DFT results

- europium hydride chloride [P4/nmm]: DFT (r2SCAN) energy above hull 0.0 meV/atom, cohesive energy 3.71 eV/atom, density 5.61 g/cm³
- Pa2O2SeS2 [R-3m]: r2SCAN+rVV10 energy above hull 18 meV/atom, cohesive energy 6.62 eV/atom, density 7.78 g/cm³, formation energy with spin-orbit coupling -2.600 eV/atom